DFT results

Compound, Space group, Method, Result
Ag₂S₃, Fdd2, DFT (r2SCAN), unit cell volume (Z = 8) 944.9 Å³
ZnNa₂S₂, Ibam, r²SCAN+rVV10, unit cell volume 409.8 Å³; number of formula units Z 4
NbNiAg₃O₅, P1̄, r²SCAN+U, unit cell volume (Z = 4) 540.4 Å³; volume per atom 13.51 Å³
Ni₂Sc₄In₃Mg, Amm2, HSE12s, unit cell volume (20 atoms) 402.5 Å³; volume per atom 20.13 Å³
Sn₄Cu₃IrSr₂, P4̄m2, DFT (r2SCAN), unit cell volume 222.1 Å³; number of atoms in the cell 10
Al₅Sb₄P, C2, r²SCAN+rVV10, unit cell volume (40 atoms) 1086 Å³
barium monoxide, F4̄3m, rigid-ion Morse (force field), unit cell volume 228.8 Å³; number of formula units Z 4
Ti₃Hf₂N₅, I4/mmm, SevenNet-0 (machine-learned potential), unit cell volume 210.8 Å³; number of formula units Z 2
MgCd3Se2Te2, Cm, PET-OMat-S (machine-learned potential), unit cell volume 515.5 Å³; number of atoms in the cell 16
AlGa₂InP₄, Pm, DFT (r2SCAN), unit cell volume 173.2 Å³; number of formula units Z 1; volume per atom 21.65 Å³
EuCeTe₄, P4mm, r²SCAN+rVV10, unit cell volume 185.7 Å³; number of atoms in the cell 6
AlCu₄, P2₁3, vdW-DF3-opt2, unit cell volume 244.3 Å³; number of atoms in the cell 20